r2SCAN+rVV10 predicts that YBaTe2 (space group R-3m) has a reflectance (450 nm) of 21 %, a reflectance (550 nm) of 11 %, a reflectance (633 nm) of 7 % and a reflectance (650 nm) of 7 %.

r²SCAN gives tetragonal Sc$_2$MgTi (space group P4/mmm, No. 123) a reflectance (450 nm) of 52 %, a reflectance (550 nm) of 56 %, a reflectance (633 nm) of 58 % and a reflectance (650 nm) of 57 %.

r²SCAN predicts that Nb2PdSn (space group Immm) has a reflectance (450 nm) of 58 %, a reflectance (550 nm) of 53 %, a reflectance (633 nm) of 56 % and a reflectance (650 nm) of 56 %.

r²SCAN predicts that orthorhombic MgIr$_3$Al$_2$ (space group Cmmm, No. 65) has a reflectance (450 nm) of 44 %, a reflectance (550 nm) of 45 %, a reflectance (633 nm) of 45 % and a reflectance (650 nm) of 45 %.